First-principles data

| Compound | Space group | Method | Electron polaron level below the CBM [eV] | Electron self-trapping energy [eV] |
|---|---|---|---|---|
| trigonal PbCdUO₆ | #149 | r²SCAN | 0.81 | 0.31 |